Calculated properties

Compound  Symmetry  Functional  Density of states at the Fermi energy [per eV per atom]
MgPtAu  #63  DFT (r2SCAN)  0.30
CoNi2Rh  #40  DFT (r2SCAN)  0.94
Y3Mg3RhCuAu  #174  DFT (r2SCAN)  0.83
TiVNi6  P-6m2  DFT (r2SCAN)  0.48
Ba2In3Ga4Sn  P-4m2  DFT (r2SCAN)  0.28
HfZr2AgN  #123  DFT (r2SCAN)  0.46
Pd3PtBi4  Cm  DFT (r2SCAN)  0.42
BaPdAg2In4  #166  DFT (r2SCAN)  0.40
MnCoRhSb  #216  DFT (r2SCAN)  0.19
Sr2In12Ga  #125  DFT (r2SCAN)  0.24
Sc4Ir7Ge6  #229  DFT (r2SCAN)  0.38
La2Pd7Al12  #174  DFT (r2SCAN)  0.25
Chevrel-phase TmMo6S8  -  DFT (r2SCAN)  0.37
MnPt4Cu3  #139  DFT (r2SCAN)  0.41
Ho2Ni12As7  #174  DFT (r2SCAN)  0.52
La3Pd3Te4  #220  r2SCAN+rVV10  0.74
EuNi2Sb2  #139  DFT (r2SCAN)  0.56
Pd3Cu2In2  C2/m  DFT (r2SCAN)  0.33
Sr2LaIr9  #166  DFT (r2SCAN)  0.80
BaRh2IrGa4  #166  DFT (r2SCAN)  0.41
Mg3Cu13  #99  DFT (r2SCAN)  0.25
Hf2ZrPd9  #123  DFT (r2SCAN)  0.20
Mg8Pd2Zn  #8  DFT (r2SCAN)  0.33
PrRe4Si2  #65  DFT (r2SCAN)  0.61
Ca4RuGa  C2/c  DFT (r2SCAN)  0.37
Ba2Au4InGe3  #115  DFT (r2SCAN)  0.42
SrScIn2  #123  DFT (r2SCAN)  0.38
Ca8MgN4  #87  DFT (r2SCAN)  0.24
Y8GaTe4S3  #166  r2SCAN+rVV10  0.26
W3Mo5  Cmmm  DFT (r2SCAN)  0.46
FeNi2Al3  #123  DFT (r2SCAN)  0.38
Sr2Ir3CuGe4  P-4m2  DFT (r2SCAN)  0.53